Simulation summary

When substitutional molybdenum on the gold site in fluorite-type Al$_{2}$Au (25% Mo doping) is calculated with HSE03, the DOS within ~0.4 eV of E$_{F}$ is 0.382 states/eV per atom.

When hole transport in ordered Ba$_{1.5}$Ca$_{0.5}$SnO$_{3}$ [P$\bar{3}$m1, trigonal] is calculated with r2SCAN with spin–orbit coupling, the Seebeck coefficient α for a doping density of 1e+18/cm³ at 900 K is 638 μV/K, the Seebeck coefficient α for a doping density of 1e+19/cm³ at 900 K is 440 μV/K, the Seebeck coefficient α for a doping density of 1e+20/cm³ at 900 K is 249 μV/K and the Seebeck coefficient α for a doping density of 1e+21/cm³ at 900 K is 94 μV/K.